Task: estimate the DFT-PBEsol result for Ag3TaS2Te2 (space group C2).
Answer: lowest Γ-point phonon frequency excluding acoustic modes (imaginary reported as negative) 21.47 1/cm